DFT results

| formula | space group | theory | result |
|---|---|---|---|
| RbLaSe<sub>2</sub> (rubidium lanthanum selenide) | No. 166 | DFT (PBEsol) | unit-cell volume (hexagonal axes) 396.0 Å³; number of formula units Z 3 |
| Cr3Si-type V<sub>3</sub>Ni | - | r2SCAN meta-GGA | volume of the unit cell 99.60 Å³; number of atoms in the cell 8 |
| intermetallic Pt<sub>2</sub>CuIn | No. 123 | DFT (PBEsol) | volume of the unit cell 60.70 Å³; number of formula units Z 1 |
| Ni<sub>3</sub>Ge (nickel germanide) | No. 225 | r2SCAN meta-GGA | conventional cell volume (16 atoms) 177.2 Å³ |
| MgSnO<sub>3</sub> (magnesium tin oxide) | No. 155 | r2SCAN meta-GGA | unit cell volume (hexagonal axes) 337.4 Å³; number of atoms in the cell 30 |
| Sc<sub>3</sub>O<sub>4</sub> (scandium oxide) | No. 150 | r2SCAN meta-GGA | unit cell volume (70 atoms) 842.8 Å³ |
| intermetallic Ca<sub>2</sub>Ni<sub>3</sub> | No. 164 | DFT (PBEsol) | volume of the conventional unit cell (5 atoms) 108.5 Å³ |
| CaZnPF | No. 129 | r2SCAN meta-GGA | unit-cell volume 130.9 Å³; number of atoms in the cell 8; volume per atom 16.36 Å³ |
| intermetallic Sc<sub>3</sub>Ru<sub>2</sub>Ni | No. 123 | DFT-LDA | unit cell volume 91.35 Å³; number of atoms in the cell 6 |
| CsKFe4As4 | Cmmm | DFT (PBE) | unit cell volume (20 atoms) 424.2 Å³; volume per atom 21.21 Å³ |
| Te | No. 221 | r2SCAN+D3(BJ) | conventional cell volume (1 atom) 31.55 Å³ |
| LaPd2Sb2 | P4/nmm | DFT (PBE) | cell volume V 233.0 Å³; number of atoms in the cell 10 |
| MgLi<sub>2</sub>SnS<sub>4</sub> (magnesium lithium tin sulfide) | No. 121 | r2SCAN meta-GGA | volume of the unit cell 354.3 Å³; number of formula units Z 2 |
| K<sub>3</sub>NaTe<sub>2</sub> (potassium sodium telluride) | No. 115 | r2SCAN meta-GGA | conventional cell volume 254.7 Å³; number of atoms in the cell 6 |
| Zn<sub>3</sub>BeTe<sub>4</sub> (zinc beryllium telluride) | No. 63 | r2SCAN+rVV10 | cell volume V (32 atoms) 893.4 Å³ |
| LuMgSn2 | P4/nmm | r2SCAN meta-GGA | volume of the unit cell (Z = 2) 192.6 Å³ |
| Ti2Nb4N3 | Cm | r2SCAN meta-GGA | unit cell volume (18 atoms) 234.4 Å³ |
| Cu3ScGa2O6 | C2/m | PET-OMAD-S (machine-learned potential) | unit cell volume (24 atoms) 274.8 Å³ |
| La2RuMnO6 | Fm-3m | r2SCAN meta-GGA | cell volume V (Z = 4) 479.7 Å³ |
| FeCoPd2Pt2 | Amm2 | r2SCAN meta-GGA | volume of the conventional unit cell 169.0 Å³; number of atoms in the cell 12 |
| ZnAu<sub>2</sub>SnS<sub>4</sub> (zinc gold tin sulfide) | No. 121 | r2SCAN meta-GGA | unit cell volume 361.4 Å³; number of atoms in the cell 16 |
| Hg<sub>2</sub>CdSe<sub>3</sub> (mercury cadmium selenide) | No. 44 | r2SCAN+rVV10 | unit-cell volume (12 atoms) 345.6 Å³ |
| Ca7Ce8Re8MnH48 | F-43m | r2SCAN meta-GGA | unit cell volume (Z = 4) 3145 Å³; volume per atom 10.92 Å³ |
| HfRuI2Br4 | C2/m | rVV10 | unit cell volume 500.8 Å³; number of formula units Z 2 |